When Ag3AsS4 (silver thioarsenate) (Pmn21) is calculated with DFT (r2SCAN), the electron mass (along a) is 0.19 m_e, the electron mass (along b) is 0.19 m_e and the electron mass (along c) is 0.22 m_e.

We ran BEEF-vdW on BeZnTeS (Cm) and found that its mean electron mass is 0.21 electron masses.

When a missing B atom in Ca3BN3 (P4/mmm) is calculated with r2SCAN with HSE06 band edges, the unpaired electrons (charge 0) is 1, the unpaired electrons (charge -1) is 0.00, the unpaired electrons (charge -2) is 1 and the unpaired electrons (charge -3) is 0.00.

When Cu6FeSnS8 (F-43m) is calculated with DFT (r2SCAN), the volume is 18.4 Å³ per atom.